Simulation summary

formula, space group, theory, result
Fe2InSnO6, P1, r2SCAN+U, Fe a-axis RMS displacement at 298 K 0.067 Å; b-axis RMS displacement of Fe at 298 K 0.068 Å; rms vibrational amplitude of iron in the c direction at 298 K 0.074 Å; In a-axis RMS displacement at 298 K 0.062 Å; b-axis RMS displacement of In at 298 K 0.062 Å; rms vibrational amplitude of indium in the c direction at 298 K 0.071 Å
orthorhombic Ca2CuF6, #64, r2SCAN meta-GGA, F a-axis RMS displacement at 298 K 0.111 Å; b-axis RMS displacement of F at 298 K 0.107 Å; rms vibrational amplitude of fluorine in the c direction at 298 K 0.107 Å
CaSiF6, R-3, r2SCAN meta-GGA, rms vibrational amplitude of calcium in the c direction at 298 K 0.102 Å; √⟨u_⊥c²⟩ of Ca at 298 K 0.109 Å; rms vibrational amplitude of silicon in the c direction at 298 K 0.090 Å; √⟨u_⊥c²⟩ of Si at 298 K 0.099 Å; rms vibrational amplitude of fluorine in the c direction at 298 K 0.145 Å; √⟨u_⊥c²⟩ of F at 298 K 0.144 Å
rhombohedral CaGeF6, #148, r2SCAN meta-GGA, rms vibrational amplitude of calcium in the c direction at 298 K 0.106 Å; √⟨u_⊥c²⟩ of Ca at 298 K 0.115 Å; rms vibrational amplitude of germanium in the c direction at 298 K 0.093 Å; √⟨u_⊥c²⟩ of Ge at 298 K 0.103 Å; rms vibrational amplitude of fluorine in the c direction at 298 K 0.148 Å; √⟨u_⊥c²⟩ of F at 298 K 0.147 Å
NaErO2, C2/c, r2SCAN meta-GGA, O a-axis RMS displacement at 298 K 0.074 Å; b-axis RMS displacement of O at 298 K 0.073 Å; rms vibrational amplitude of oxygen in the c direction at 298 K 0.076 Å
monoclinic CsMnGa2(PO4)3·2H2O, #15, r2SCAN+U, Ga a-axis RMS displacement at 298 K 0.076 Å; b-axis RMS displacement of Ga at 298 K 0.070 Å; rms vibrational amplitude of gallium in the c direction at 298 K 0.071 Å; H a-axis RMS displacement at 298 K 0.189 Å; b-axis RMS displacement of H at 298 K 0.177 Å; rms vibrational amplitude of hydrogen in the c direction at 298 K 0.184 Å
monoclinic ZnBe2Se3, #9, r2SCAN meta-GGA, Zn a-axis RMS displacement at 298 K 0.097 Å; b-axis RMS displacement of Zn at 298 K 0.098 Å; rms vibrational amplitude of zinc in the c direction at 298 K 0.100 Å; Be a-axis RMS displacement at 298 K 0.096 Å; b-axis RMS displacement of Be at 298 K 0.095 Å; rms vibrational amplitude of beryllium in the c direction at 298 K 0.097 Å
triclinic SrGe2O5, #2, r2SCAN meta-GGA, Sr a-axis RMS displacement at 298 K 0.071 Å; b-axis RMS displacement of Sr at 298 K 0.077 Å; rms vibrational amplitude of strontium in the c direction at 298 K 0.092 Å; Ge a-axis RMS displacement at 298 K 0.064 Å; b-axis RMS displacement of Ge at 298 K 0.059 Å; rms vibrational amplitude of germanium in the c direction at 298 K 0.058 Å
InGa2AlO6, C2/c, r2SCAN meta-GGA, In a-axis RMS displacement at 298 K 0.080 Å; b-axis RMS displacement of In at 298 K 0.057 Å; rms vibrational amplitude of indium in the c direction at 298 K 0.055 Å; Ga a-axis RMS displacement at 298 K 0.064 Å; b-axis RMS displacement of Ga at 298 K 0.066 Å; rms vibrational amplitude of gallium in the c direction at 298 K 0.061 Å
orthorhombic Sc3SbTe2, #71, r2SCAN+rVV10, Te a-axis RMS displacement at 298 K 0.093 Å; b-axis RMS displacement of Te at 298 K 0.091 Å; rms vibrational amplitude of tellurium in the c direction at 298 K 0.091 Å
orthorhombic RbPSeS2, #71, r2SCAN+rVV10, Rb a-axis RMS displacement at 298 K 0.177 Å; b-axis RMS displacement of Rb at 298 K 0.175 Å; rms vibrational amplitude of rubidium in the c direction at 298 K 0.186 Å; P a-axis RMS displacement at 298 K 0.139 Å; b-axis RMS displacement of P at 298 K 0.157 Å; rms vibrational amplitude of phosphorus in the c direction at 298 K 0.127 Å
orthorhombic LaYTe3, #63, r2SCAN+rVV10, La a-axis RMS displacement at 298 K 0.087 Å; b-axis RMS displacement of La at 298 K 0.117 Å; rms vibrational amplitude of lanthanum in the c direction at 298 K 0.120 Å; Y a-axis RMS displacement at 298 K 0.099 Å; b-axis RMS displacement of Y at 298 K 0.103 Å; rms vibrational amplitude of yttrium in the c direction at 298 K 0.099 Å
monoclinic NaGaCr2O8, #12, r2SCAN meta-GGA, Cr a-axis RMS displacement at 298 K 0.095 Å; b-axis RMS displacement of Cr at 298 K 0.075 Å; rms vibrational amplitude of chromium in the c direction at 298 K 0.093 Å; O a-axis RMS displacement at 298 K 0.125 Å; b-axis RMS displacement of O at 298 K 0.108 Å; rms vibrational amplitude of oxygen in the c direction at 298 K 0.119 Å
orthorhombic Sc3Co2Si3, #63, r2SCAN meta-GGA, Si a-axis RMS displacement at 298 K 0.065 Å; b-axis RMS displacement of Si at 298 K 0.075 Å; rms vibrational amplitude of silicon in the c direction at 298 K 0.070 Å
monoclinic CuMgCoF6, #15, r2SCAN+U, Cu a-axis RMS displacement at 298 K 0.082 Å; b-axis RMS displacement of Cu at 298 K 0.083 Å; rms vibrational amplitude of copper in the c direction at 298 K 0.081 Å; Mg a-axis RMS displacement at 298 K 0.087 Å; b-axis RMS displacement of Mg at 298 K 0.082 Å; rms vibrational amplitude of magnesium in the c direction at 298 K 0.098 Å
hexagonal LaSeF, #194, r2SCAN meta-GGA, rms vibrational amplitude of lanthanum in the c direction at 298 K 0.089 Å; √⟨u_⊥c²⟩ of La at 298 K 0.074 Å; rms vibrational amplitude of selenium in the c direction at 298 K 0.083 Å; √⟨u_⊥c²⟩ of Se at 298 K 0.093 Å; rms vibrational amplitude of fluorine in the c direction at 298 K 0.116 Å; √⟨u_⊥c²⟩ of F at 298 K 0.088 Å
ZnVO3, P-1, r2SCAN+U, O a-axis RMS displacement at 298 K 0.077 Å; b-axis RMS displacement of O at 298 K 0.080 Å; rms vibrational amplitude of oxygen in the c direction at 298 K 0.079 Å
monoclinic HfTeO5, #15, r2SCAN meta-GGA, O a-axis RMS displacement at 298 K 0.084 Å; b-axis RMS displacement of O at 298 K 0.081 Å; rms vibrational amplitude of oxygen in the c direction at 298 K 0.088 Å
tetragonal Ag2InBS4, #82, r2SCAN meta-GGA, rms vibrational amplitude of sulfur in the c direction at 298 K 0.123 Å; √⟨u_⊥c²⟩ of S at 298 K 0.107 Å
orthorhombic BaYCuTe3, #63, r2SCAN+rVV10, Cu a-axis RMS displacement at 298 K 0.148 Å; b-axis RMS displacement of Cu at 298 K 0.134 Å; rms vibrational amplitude of copper in the c direction at 298 K 0.138 Å; Te a-axis RMS displacement at 298 K 0.099 Å; b-axis RMS displacement of Te at 298 K 0.105 Å; rms vibrational amplitude of tellurium in the c direction at 298 K 0.106 Å
orthorhombic MnAl2TeO8, #65, r2SCAN+U, Mn a-axis RMS displacement at 298 K 0.048 Å; b-axis RMS displacement of Mn at 298 K 0.054 Å; rms vibrational amplitude of manganese in the c direction at 298 K 0.043 Å; Al a-axis RMS displacement at 298 K 0.056 Å; b-axis RMS displacement of Al at 298 K 0.065 Å; rms vibrational amplitude of aluminum in the c direction at 298 K 0.052 Å
orthorhombic Cd4Te3S, #31, r2SCAN+rVV10, Cd a-axis RMS displacement at 298 K 0.152 Å; b-axis RMS displacement of Cd at 298 K 0.154 Å; rms vibrational amplitude of cadmium in the c direction at 298 K 0.155 Å; Te a-axis RMS displacement at 298 K 0.134 Å; b-axis RMS displacement of Te at 298 K 0.135 Å; rms vibrational amplitude of tellurium in the c direction at 298 K 0.134 Å
hexagonal WC, P-6m2, r2SCAN meta-GGA, rms vibrational amplitude of tungsten in the c direction at 298 K 0.033 Å; √⟨u_⊥c²⟩ of W at 298 K 0.036 Å; rms vibrational amplitude of carbon in the c direction at 298 K 0.052 Å; √⟨u_⊥c²⟩ of C at 298 K 0.054 Å
monoclinic Sr4Te3Se, #13, r2SCAN+rVV10, Se a-axis RMS displacement at 298 K 0.105 Å; b-axis RMS displacement of Se at 298 K 0.105 Å; rms vibrational amplitude of selenium in the c direction at 298 K 0.105 Å
podlesnoite (BaCa2(CO3)2F2), -, r2SCAN meta-GGA, C a-axis RMS displacement at 298 K 0.091 Å; b-axis RMS displacement of C at 298 K 0.086 Å; rms vibrational amplitude of carbon in the c direction at 298 K 0.083 Å; O a-axis RMS displacement at 298 K 0.100 Å; b-axis RMS displacement of O at 298 K 0.118 Å; rms vibrational amplitude of oxygen in the c direction at 298 K 0.092 Å
SrHgGeSe4, Ama2, r2SCAN+rVV10, Sr a-axis RMS displacement at 298 K 0.118 Å; b-axis RMS displacement of Sr at 298 K 0.125 Å; rms vibrational amplitude of strontium in the c direction at 298 K 0.141 Å; Hg a-axis RMS displacement at 298 K 0.295 Å; b-axis RMS displacement of Hg at 298 K 0.185 Å; rms vibrational amplitude of mercury in the c direction at 298 K 0.112 Å
rhombohedral Sc6ReO12, #148, r2SCAN meta-GGA, rms vibrational amplitude of scandium in the c direction at 298 K 0.068 Å; √⟨u_⊥c²⟩ of Sc at 298 K 0.073 Å; rms vibrational amplitude of rhenium in the c direction at 298 K 0.054 Å; √⟨u_⊥c²⟩ of Re at 298 K 0.053 Å; rms vibrational amplitude of oxygen in the c direction at 298 K 0.074 Å; √⟨u_⊥c²⟩ of O at 298 K 0.084 Å
kotoite-type Mg3(BO3)2, -, r2SCAN meta-GGA, Mg a-axis RMS displacement at 298 K 0.070 Å; b-axis RMS displacement of Mg at 298 K 0.070 Å; rms vibrational amplitude of magnesium in the c direction at 298 K 0.073 Å; B a-axis RMS displacement at 298 K 0.061 Å; b-axis RMS displacement of B at 298 K 0.070 Å; rms vibrational amplitude of boron in the c direction at 298 K 0.067 Å
tetragonal Mg6ZnVO8, #123, r2SCAN+U, rms vibrational amplitude of magnesium in the c direction at 298 K 0.064 Å; √⟨u_⊥c²⟩ of Mg at 298 K 0.065 Å; rms vibrational amplitude of zinc in the c direction at 298 K 0.070 Å; √⟨u_⊥c²⟩ of Zn at 298 K 0.067 Å; rms vibrational amplitude of vanadium in the c direction at 298 K 0.054 Å; √⟨u_⊥c²⟩ of V at 298 K 0.054 Å
hexagonal La3NiAlS7, #173, r2SCAN meta-GGA, rms vibrational amplitude of lanthanum in the c direction at 298 K 0.102 Å; √⟨u_⊥c²⟩ of La at 298 K 0.089 Å; rms vibrational amplitude of nickel in the c direction at 298 K 0.102 Å; √⟨u_⊥c²⟩ of Ni at 298 K 0.095 Å; rms vibrational amplitude of aluminum in the c direction at 298 K 0.081 Å; √⟨u_⊥c²⟩ of Al at 298 K 0.096 Å
tetragonal Hf2RuPdSb2, #122, r2SCAN meta-GGA, rms vibrational amplitude of hafnium in the c direction at 298 K 0.063 Å; √⟨u_⊥c²⟩ of Hf at 298 K 0.064 Å; rms vibrational amplitude of ruthenium in the c direction at 298 K 0.061 Å; √⟨u_⊥c²⟩ of Ru at 298 K 0.062 Å; rms vibrational amplitude of palladium in the c direction at 298 K 0.069 Å; √⟨u_⊥c²⟩ of Pd at 298 K 0.068 Å
triclinic LiV(PO4)F, #2, r2SCAN+U, F a-axis RMS displacement at 298 K 0.092 Å; b-axis RMS displacement of F at 298 K 0.092 Å; rms vibrational amplitude of fluorine in the c direction at 298 K 0.074 Å